Calculated properties

r²SCAN+U gives Ti2VO7P (P1, no. 1) an occupation n_2p per O atom of 5.0 and an O 2p-band center vs. VBM (occupied states) of -5.54 eV.

r²SCAN+rVV10 predicts that CH2N6O2 (P-1, no. 2) has an occupation n_2p per C atom of 1.9, a C 2p-band center vs. VBM (occupied states) of -6.77 eV, an occupation n_1s per H atom of 0.5, a H 1s-band center vs. VBM (occupied states) of -7.34 eV, an occupation n_2p per O atom of 4.4 and an O 2p-band center vs. VBM (occupied states) of -2.64 eV.

r2SCAN gives Li6GdB3O9 (P21/c, no. 14) an occupation n_5d per Gd atom of 1.2, a Gd 5d-band center vs. VBM (occupied states) of -3.11 eV, an occupation n_4f per Gd atom of 7.1, a Gd 4f-band center vs. VBM (occupied states) of -2.31 eV, an occupation n_2p per B atom of 1.1 and a B 2p-band center vs. VBM (occupied states) of -4.25 eV.

r2SCAN predicts that La2Rh2Zn3 (C2/m) has an occupation n_3d per Zn atom of 9.9 and an occupied Zn 3d band center relative to the Fermi level of -7.25 eV.

r²SCAN+rVV10 gives C6H6CdINO3 (P-1, no. 2) an occupation n_2p per N atom of 3.7, a N 2p-band center vs. VBM (occupied states) of -4.36 eV, an occupation n_1s per H atom of 0.6, a H 1s-band center vs. VBM (occupied states) of -6.10 eV, an occupation n_4d per Cd atom of 10 and a Cd 4d-band center vs. VBM (occupied states) of -6.59 eV.

r²SCAN+U predicts that FeSr2O3 (Immm, no. 71) has an occupation n_3d per Fe atom of 6.1, a Fe 3d-band center vs. VBM (occupied states) of -4.08 eV, an occupation n_2p per O atom of 5.3 and an O 2p-band center vs. VBM (occupied states) of -2.70 eV.

r2SCAN predicts that Na4PdPtH4 (P4/mmm) has an occupation n_4d per Pd atom of 9.6, an occupied Pd 4d band center relative to the Fermi level of -2.52 eV, an occupation n_5d per Pt atom of 9.4, an occupied Pt 5d band center relative to the Fermi level of -2.37 eV, an occupation n_1s per H atom of 1.4 and an occupied H 1s band center relative to the Fermi level of -4.78 eV.

r2SCAN gives Ag8Zn3Ga2 (C2/m) an occupation n_4p per Ga atom of 3.0 and an occupied Ga 4p band center relative to the Fermi level of -3.16 eV.

r2SCAN gives Al2TiO5 (Cmc21) an occupation n_3p per Al atom of 0.6, an Al 3p-band center vs. VBM (occupied states) of -3.50 eV, an occupation n_3d per Ti atom of 1.9, a Ti 3d-band center vs. VBM (occupied states) of -3.01 eV, an occupation n_2p per O atom of 5.1 and an O 2p-band center vs. VBM (occupied states) of -2.27 eV.

r2SCAN gives Zn4YbCa (Imm2, no. 44) an occupation n_5d per Yb atom of 2.7, an occupied Yb 5d band center relative to the Fermi level of -2.52 eV, an occupation n_4f per Yb atom of 13.8, an occupied Yb 4f band center relative to the Fermi level of -0.35 eV, an occupation n_3d per Zn atom of 10 and an occupied Zn 3d band center relative to the Fermi level of -7.34 eV.

r2SCAN gives RbLi2PbF5 (P4/mmm) an occupation n_2p per F atom of 5.7 and a F 2p-band center vs. VBM (occupied states) of -2.41 eV.

r2SCAN gives V3MoB4 (Pmm2) an occupation n_3d per V atom of 3.9, an occupied V 3d band center relative to the Fermi level of -2.66 eV, an occupation n_4d per Mo atom of 5.2, an occupied Mo 4d band center relative to the Fermi level of -3.72 eV, an occupation n_2p per B atom of 2.6 and an occupied B 2p band center relative to the Fermi level of -4.86 eV.